[r²SCAN+U] orthorhombic Mg2NiO3 in Immm, orthorhombic: density = 4.66 g/cm³, energy above competing phases = 3 meV/atom
[r²SCAN+rVV10] Bi3Se2S2 in C2/m: density = 6.86 g/cm³, energy above competing phases = 133 meV/atom, cohesive energy = 3.01 eV/atom, states at Fermi level = 0.38 per eV per atom
[r²SCAN+rVV10] tetragonal Ti2VSiP5 in P4/nmm, tetragonal: density = 4.64 g/cm³, energy above competing phases = 209 meV/atom, cohesive energy = 4.80 eV/atom, states at Fermi level = 0.39 per eV per atom
[DFT-r2SCAN] ZrWY metallic glass (atomic ratio Zr:W:Y = 53:32:15) (remark: a learned potential made the glass): density = 9.026 g/cm³, mean coordination = 12.361, mean bond length = 3.157 Å, formation energy = 0.271 eV/atom
[DFT-r2SCAN] orthorhombic BaPd2Sn in Pnma, orthorhombic, no spin: density = 7.99 g/cm³, cohesive energy = 4.09 eV/atom, states at Fermi level = 0.467 per eV per atom
[r²SCAN+rVV10] β-ZrI2: density = 5.90 g/cm³, energy above competing phases = -49 meV/atom, cohesive energy = 3.98 eV/atom
[r²SCAN+rVV10] triclinic Bi3NbO5 in P-1, triclinic: density = 8.25 g/cm³, energy above competing phases = 67 meV/atom, cohesive energy = 4.94 eV/atom, states at Fermi level = 0.09 per eV per atom
[DFT-PBEsol] ScCoB2 in Amm2: density = 4.693 g/cm³, mean distance to the nearest neighbour = 1.933 Å, lattice constant a = 3.138 Å, lattice constant b = 4.813 Å, lattice constant c = 5.881 Å, mean distance from B to its nearest neighbour = 1.653 Å
[r²SCAN+rVV10] triclinic GdBi31O16Se32 in P1, triclinic: density = 8.07 g/cm³, energy above competing phases = 54 meV/atom, cohesive energy = 3.49 eV/atom
[DFT-r2SCAN] orthorhombic BaLu2Te4 in Pnma, orthorhombic: density = 6.85 g/cm³, energy above competing phases = -34 meV/atom, cohesive energy = 4.58 eV/atom
[r²SCAN+rVV10] a-SnTeS (atomic ratio Sn:Te:S = 7:62:31) (remark: a learned potential made the glass): density = 4.96 g/cm³
[DFT-r2SCAN] Pd3Te2 in Cmcm: density = 9.62 g/cm³, energy above competing phases = 63 meV/atom, cohesive energy = 3.70 eV/atom, states at Fermi level = 0.52 per eV per atom [lab value: density 9.87 g/cm³ (Rh3Te2 type, X-ray density, X-ray diffraction)]
[DFT-r2SCAN] BaRhZn2 in R-3m: density = 6.561 g/cm³, mean distance to the nearest neighbour = 2.737 Å, lattice constant a = 4.351 Å, lattice constant c = 17.18 Å, mean distance from the Rh site to its 6 nearest neighbours = 2.549 Å
[DFT-r2SCAN] trigonal PdSn4 in P3_121, trigonal: density = 7.90 g/cm³, energy above competing phases = 72 meV/atom, cohesive energy = 3.56 eV/atom, states at Fermi level = 0.36 per eV per atom
[DFT-r2SCAN] ZrN in P63/mmc, no spin: density = 7.23 g/cm³, cohesive energy = 7.19 eV/atom, states at Fermi level = 0.10 per eV per atom [lab value: ZrN (Fm-3m): density 7.35 g/cm³ (theoretical full density); ZrN (NaCl type, Fm-3m): cohesive energy 7.48 eV per atom]
[r²SCAN+rVV10] a-Zn–Sn–Ga–O (15.8 at.% Zn, 13.7 at.% Sn, 10.9 at.% Ga and 59.6 at.% O) (remark: a learned potential made the glass): density = 6.029 g/cm³, Young's modulus = 120.900 GPa, mean coordination of the cations = 4.988, mean bond length = 2.002 Å, formation energy = -1.769 eV/atom